Computed values

formula	symmetry	method	result
CsNaTiSe3	Cmcm, No. 63	r²SCAN+rVV10	mean Bader charge (Cs) 0.81 e; mean Bader charge (Na) 0.85 e; mean Bader charge (Ti) 1.72 e; mean Bader charge (Se) -1.12 e
Sn (100)/Al-terminated AlB2 (0001)	-	r²SCAN+rVV10	work of separation 1.13 J/m²; work of adhesion (at most twice the metal's surface energy) 1.13 J/m²; contact angle 26 degrees; spacing 2.52 Å
C8H24AlGe2P	P-1	r²SCAN+rVV10 shifted to the HSE06 gap	refractive index at long wavelengths 1.70; electronic permittivity 2.90; refractive index at 589 nm 1.73; birefringence at long wavelengths 0.040; birefringence at 589 nm 0.045; Abbe number 33
Ta9W	P21/m	r2SCAN	mean Bader charge (Ta) 0.10 e; mean Bader charge (W) -0.89 e